We ran r²SCAN on NbRhO4 in Imma and found that its unit cell volume (24 atoms) is 262.3 Å³.

When In2Au in C2/c is calculated with PBEsol, the unit cell volume is 259.9 Å³ and the number of atoms in the cell is 12.

We ran PBE on MnScB4 in Pbam and found that its unit cell volume is 210.2 Å³ and its number of formula units Z is 4.

We ran Stillinger-Weber (force field) on Zn2Hg3SeTe4 in Cm and found that its unit cell volume is 604.5 Å³ and its number of formula units Z is 2.

When Ti3Nb2Fe7 in P-3m1 is calculated with r²SCAN, the unit cell volume is 166.1 Å³, the number of formula units Z is 1 and the volume per atom is 13.84 Å³.

We ran SevenNet-l3i5 (machine-learned potential) on PbGe2SiO8 in C2 and found that its unit cell volume (Z = 2) is 395.2 Å³.

We ran SevenNet-l3i5+D3(BJ) (machine-learned potential) on AlGa2LuS6 in R3 and found that its unit cell volume (hexagonal axes, Z = 3) is 571.0 Å³.

When Na2MgZrSeS3 in P1 is calculated with PBEsol, the unit cell volume is 327.6 Å³ and the number of formula units Z is 2.

We ran r2SCAN+U on FeNaAs2O7 in P-1 and found that its unit cell volume (44 atoms) is 585.2 Å³.

When PtAlIn in P4/nmm is calculated with r2SCAN-L, the unit cell volume is 118.2 Å³ and the number of formula units Z is 2.

We ran r²SCAN on Hg2Pt2La in I4/mmm and found that its unit cell volume is 224.3 Å³ and its number of formula units Z is 2.

When ordered Zr0.2Ti0.8N in I4/mmm is calculated with PET-MAD-S 1.6 (machine-learned potential), the unit cell volume is 203.2 Å³ and the number of atoms in the cell is 20.